First-principles data

r2SCAN predicts that the scandium nitride ScN₆ in No. 176 has a total spin moment per formula unit of 0.00 μB. vdW-DF2 gives SmOF in P4/nmm (remark: other calculations of this phase find no net moment) a total spin moment per formula unit of 5.00 μB. vdW-DF3-opt2 gives alpha-titanium silicon carbide a total spin moment per formula unit of 0.00 μB. HSE06+D3 gives the uranium tungsten selenide UW₂Se₆ in No. 8 (remark: the magnetic order is undecided) a total spin moment per formula unit of 0.00 μB.